Simulation summary

formula; space group; theory; result
Y2PtSb; Amm2; r2SCAN+rVV10; "unscreened intraband plasma energy 3.23 eV; minimum unscreened plasma energy over polarizations 2.31 eV; position of the lowest plasmon resonance 13.71 eV; solar absorptance at zero transmittance 54 %; visible light transmission (VLT) through a 10 nm film 27 %; width of the hyperbolic region 0.07 eV"
Sc₄Ru₂RhIn; R3̄m; r2SCAN; "unscreened intraband plasma energy 4.08 eV; position of the lowest plasmon resonance 13.04 eV; −ε1/ε2 at 633 nm 0.16; solar absorptance at zero transmittance 42 %; visible light transmission (VLT) through a 10 nm film 37 %; width of the hyperbolic region 0.00 eV"
Li5Mg2Ag5; C2/m; r2SCAN; "unscreened intraband plasma energy 6.11 eV; minimum unscreened plasma energy over polarizations 5.78 eV; position of the lowest plasmon resonance 8.18 eV; −ε1/ε2 at 633 nm 3.2; solar absorptance at zero transmittance 15 %; visible light transmission (VLT) through a 10 nm film 47 %"
BaCu₂Ga; P6₃/mmc; r2SCAN; "unscreened intraband plasma energy 5.10 eV; minimum unscreened plasma energy over polarizations 2.10 eV; position of the lowest plasmon resonance 3.04 eV; width of the transparent window on the high-energy side of the plasmon 0.00 eV; −ε1/ε2 at 633 nm 0.45; solar absorptance at zero transmittance 39 %"
Sc₄Ag; I4/mmm; r2SCAN; "unscreened intraband plasma energy 3.19 eV; minimum unscreened plasma energy over polarizations 2.54 eV; position of the lowest plasmon resonance 12.23 eV; −ε1/ε2 at 633 nm 0.06; solar absorptance at zero transmittance 46 %; visible light transmission (VLT) through a 10 nm film 35 %"
Ta₂VMn; P4/mmm; r2SCAN; "unscreened intraband plasma energy 5.26 eV; position of the lowest plasmon resonance 22.37 eV; solar absorptance at zero transmittance 38 %; visible light transmission (VLT) through a 10 nm film 18 %; width of the hyperbolic region 0.00 eV; mean ε2 over 800–2500 nm (interband only, no Drude term) 41"
ScAg₂Si₂; I4/mmm; r2SCAN; "unscreened intraband plasma energy 4.20 eV; position of the lowest plasmon resonance 14.76 eV; solar absorptance at zero transmittance 45 %; visible light transmission (VLT) through a 10 nm film 26 %; width of the hyperbolic region 0.00 eV; mean ε2 over 800–2500 nm (interband only, no Drude term) 31"
CaPt₂ZnAl; I4̄m2; r2SCAN; "unscreened intraband plasma energy 5.95 eV; position of the lowest plasmon resonance 11.82 eV; −ε1/ε2 at 633 nm 0.48; solar absorptance at zero transmittance 34 %; visible light transmission (VLT) through a 10 nm film 34 %; width of the hyperbolic region 0.00 eV"
Sr₂PdCu₂; C2/c; r2SCAN; "unscreened intraband plasma energy 3.18 eV; minimum unscreened plasma energy over polarizations 2.65 eV; position of the lowest plasmon resonance 6.75 eV; −ε1/ε2 at 633 nm 0.32; solar absorptance at zero transmittance 43 %; visible light transmission (VLT) through a 10 nm film 41 %"
MgCuSi₂As₄; I4̄; r2SCAN; "unscreened intraband plasma energy 2.54 eV; position of the lowest plasmon resonance 16.72 eV; solar absorptance at zero transmittance 67 %; visible light transmission (VLT) through a 10 nm film 60 %; width of the hyperbolic region 0.00 eV; mean ε2 over 800–2500 nm (interband only, no Drude term) 7.4"
CaYSn₆; P4/mmm; r2SCAN; "unscreened intraband plasma energy 6.30 eV; minimum unscreened plasma energy over polarizations 6.10 eV; position of the lowest plasmon resonance 13.55 eV; −ε1/ε2 at 633 nm 1.1; solar absorptance at zero transmittance 21 %; visible light transmission (VLT) through a 10 nm film 18 %"
AuSb2; Cmcm; r2SCAN+rVV10; "unscreened intraband plasma energy 7.47 eV; minimum unscreened plasma energy over polarizations 5.71 eV; position of the lowest plasmon resonance 15.11 eV; −ε1/ε2 at 633 nm 1.8; solar absorptance at zero transmittance 15 %; visible light transmission (VLT) through a 10 nm film 16 %"
TiCo₄In; F4̄3m; r2SCAN; "unscreened intraband plasma energy 3.45 eV; position of the lowest plasmon resonance 14.76 eV; −ε1/ε2 at 633 nm 0.19; solar absorptance at zero transmittance 37 %; visible light transmission (VLT) through a 10 nm film 19 %; mean ε2 over 800–2500 nm (interband only, no Drude term) 49"
MgTiIn₂; P4/mmm; r2SCAN; "unscreened intraband plasma energy 3.00 eV; minimum unscreened plasma energy over polarizations 2.45 eV; position of the lowest plasmon resonance 12.92 eV; solar absorptance at zero transmittance 44 %; visible light transmission (VLT) through a 10 nm film 17 %; width of the hyperbolic region 0.07 eV"
La₂Mg₃Pt₂Al; Cm; r2SCAN; "unscreened intraband plasma energy 3.00 eV; minimum unscreened plasma energy over polarizations 2.42 eV; position of the lowest plasmon resonance 12.42 eV; −ε1/ε2 at 633 nm 0.09; solar absorptance at zero transmittance 41 %; visible light transmission (VLT) through a 10 nm film 24 %"
SrCaSn₂; P4/mmm; r2SCAN; "unscreened intraband plasma energy 5.53 eV; minimum unscreened plasma energy over polarizations 2.72 eV; position of the lowest plasmon resonance 11.80 eV; −ε1/ε2 at 633 nm 0.76; solar absorptance at zero transmittance 38 %"
La3Cu4Sn4; Immm; r2SCAN; "unscreened intraband plasma energy 2.78 eV; minimum unscreened plasma energy over polarizations 2.40 eV; position of the lowest plasmon resonance 13.09 eV; solar absorptance at zero transmittance 50 %; visible light transmission (VLT) through a 10 nm film 22 %; width of the hyperbolic region 0.00 eV"
Y₂Ru₅GeB₂; P4/mbm; r2SCAN; "unscreened intraband plasma energy 3.63 eV; minimum unscreened plasma energy over polarizations 2.82 eV; position of the lowest plasmon resonance 20.08 eV; solar absorptance at zero transmittance 47 %; visible light transmission (VLT) through a 10 nm film 33 %; width of the hyperbolic region 0.00 eV"
Ca₃In₁₂Ga; P4/mmm; r2SCAN; "unscreened intraband plasma energy 5.71 eV; minimum unscreened plasma energy over polarizations 4.27 eV; position of the lowest plasmon resonance 11.51 eV; −ε1/ε2 at 633 nm 2.1; solar absorptance at zero transmittance 15 %; visible light transmission (VLT) through a 10 nm film 20 %"
CrNiIr₂; I4/mmm; r2SCAN; "unscreened intraband plasma energy 5.82 eV; minimum unscreened plasma energy over polarizations 5.41 eV; −ε1/ε2 at 633 nm 0.13; solar absorptance at zero transmittance 30 %; visible light transmission (VLT) through a 10 nm film 12 %; width of the hyperbolic region 0.00 eV"
MnFe₃Si₈; P4/mmm; r2SCAN; "unscreened intraband plasma energy 2.15 eV; minimum unscreened plasma energy over polarizations 1.76 eV; solar absorptance at zero transmittance 58 %; visible light transmission (VLT) through a 10 nm film 26 %; width of the hyperbolic region 0.00 eV; mean ε2 over 800–2500 nm (interband only, no Drude term) 14"
Y2Rh5Zn2Sb; P4/mbm; r2SCAN; "unscreened intraband plasma energy 3.41 eV; minimum unscreened plasma energy over polarizations 2.48 eV; position of the lowest plasmon resonance 12.85 eV; −ε1/ε2 at 633 nm 0.14; solar absorptance at zero transmittance 43 %; visible light transmission (VLT) through a 10 nm film 27 %"
YInSn; P3m1; r2SCAN; "unscreened intraband plasma energy 1.84 eV; position of the lowest plasmon resonance 12.91 eV; solar absorptance at zero transmittance 46 %; visible light transmission (VLT) through a 10 nm film 21 %; width of the hyperbolic region 0.00 eV; mean ε2 over 800–2500 nm (interband only, no Drude term) 37"
Ba2Zn4GaSi3; P-4m2; r2SCAN; "unscreened intraband plasma energy 3.75 eV; minimum unscreened plasma energy over polarizations 1.58 eV; position of the lowest plasmon resonance 12.33 eV; solar absorptance at zero transmittance 46 %; visible light transmission (VLT) through a 10 nm film 23 %; width of the hyperbolic region 0.00 eV"